First-principles data

r²SCAN+rVV10 predicts that Sb₈Se₃ [R3̄m, #166] has a solar absorptance of an opaque sample of 40 %, a luminous transmittance of a 10 nm thick film of 9 %, a hyperbolic bandwidth of 0.00 eV and a mean imaginary dielectric constant ε₂ due to interband transitions at wavelengths of 800 to 2500 nm of 28. r²SCAN+rVV10 predicts that La₃RuI₃ [P2₁/m, #11] has a solar absorptance of an opaque sample of 69 %, a luminous transmittance of a 10 nm thick film of 59 %, a hyperbolic bandwidth of 0.36 eV and a mean imaginary dielectric constant ε₂ due to interband transitions at wavelengths of 800 to 2500 nm of 7.4. r²SCAN+rVV10 gives FrPtP [P2₁/c, #14] a solar absorptance of an opaque sample of 63 %, a luminous transmittance of a 10 nm thick film of 50 %, a hyperbolic bandwidth of 0.00 eV and a mean imaginary dielectric constant ε₂ due to interband transitions at wavelengths of 800 to 2500 nm of 14. DFT-r2SCAN predicts that SrAgAs [P6̄2m, #189] has a solar absorptance of an opaque sample of 62 %, a luminous transmittance of a 10 nm thick film of 37 %, a hyperbolic bandwidth of 0.00 eV and a mean imaginary dielectric constant ε₂ due to interband transitions at wavelengths of 800 to 2500 nm of 3.9.